DFT results

| Crystal | Symmetry | Method | Volume of the unit cell [Å³] | Number of formula units Z |
|---|---|---|---|---|
| Al5InP4As2 | Cm | DFT-PBE | 542.4 | 2 |